With PBEsol with the coupling to phonons, we obtain for LiZn6Al (Fm-3m, No. 225) an electronic specific heat coefficient γ of 8.04 mJ/(mol K²).
With PBEsol with the coupling to phonons, we obtain for Pb3Sb2 (R-3m) an electronic specific heat coefficient γ of 4.68 mJ/(mol K²).
With PBEsol with the coupling to phonons, we obtain for Ba2Pd (R-3m) an electronic specific heat coefficient γ of 3.07 mJ/(mol K²).
Calculations on BiPtTe (P3m1, No. 156) with PBEsol with the coupling to phonons yield an electronic specific heat coefficient γ of 5.32 mJ/(mol K²).
With PBEsol with the coupling to phonons, we obtain for SrGaN (P4/nmm, No. 129) an electronic specific heat coefficient γ of 1.65 mJ/(mol K²).
With PBEsol with the coupling to phonons, we obtain for CaHgIn2 (Cmcm, No. 63) an electronic specific heat coefficient γ of 6.91 mJ/(mol K²).
Calculations on AcRhH3 (Pm-3m, No. 221) with PBEsol with the coupling to phonons yield an electronic specific heat coefficient γ of 5.21 mJ/(mol K²).
With PBEsol with the coupling to phonons, we obtain for YScTeSe (R3m, No. 160) an electronic specific heat coefficient γ of 5.82 mJ/(mol K²).
Calculations on SrAlSn (P63mc) with PBEsol with the coupling to phonons yield an electronic specific heat coefficient γ of 4.22 mJ/(mol K²).
With PBEsol with the coupling to phonons, we obtain for Zn2Al (P63/mmc, No. 194) an electronic specific heat coefficient γ of 2.60 mJ/(mol K²).
Calculations on CuTiS2 (R3m, No. 160) with PBEsol with the coupling to phonons yield an electronic specific heat coefficient γ of 7.86 mJ/(mol K²).
Calculations on Li4H (Pm-3m) with PBEsol with the coupling to phonons yield an electronic specific heat coefficient γ of 7.82 mJ/(mol K²).
Calculations on Ti2NH (R-3m, No. 166) with PBEsol with the coupling to phonons yield an electronic specific heat coefficient γ of 4.46 mJ/(mol K²).
With PBEsol with the coupling to phonons, we obtain for ThRuBi (F-43m) an electronic specific heat coefficient γ of 50.86 mJ/(mol K²).
With PBEsol with the coupling to phonons, we obtain for LiYCu2P2 (P-3m1, No. 164) an electronic specific heat coefficient γ of 1.23 mJ/(mol K²).
With PBEsol with the coupling to phonons, we obtain for Zr6PtSb2 (P-62m, No. 189) an electronic specific heat coefficient γ of 20.44 mJ/(mol K²).
Calculations on YPdCu4 (F-43m, No. 216) with PBEsol with the coupling to phonons yield an electronic specific heat coefficient γ of 13.77 mJ/(mol K²).
Calculations on LuAu4 (I4/m) with PBEsol with the coupling to phonons yield an electronic specific heat coefficient γ of 3.81 mJ/(mol K²).
Calculations on La2Cu (C2/m, No. 12) with PBEsol with the coupling to phonons yield an electronic specific heat coefficient γ of 14.58 mJ/(mol K²).
With PBEsol with the coupling to phonons, we obtain for LiRhBeAl (F-43m, No. 216) an electronic specific heat coefficient γ of 4.84 mJ/(mol K²).
Calculations on Pt5AlP (P4/mmm, No. 123) with PBEsol with the coupling to phonons yield an electronic specific heat coefficient γ of 2.55 mJ/(mol K²).
Calculations on ThPt3B (P4mm, No. 99) with PBEsol with the coupling to phonons yield an electronic specific heat coefficient γ of 8.87 mJ/(mol K²).
Calculations on SrIr2SiP (I4mm, No. 107) with PBEsol with the coupling to phonons yield an electronic specific heat coefficient γ of 4.39 mJ/(mol K²).
Calculations on Ni2PtIn5 (R-3m, No. 166) with PBEsol with the coupling to phonons yield an electronic specific heat coefficient γ of 8.14 mJ/(mol K²).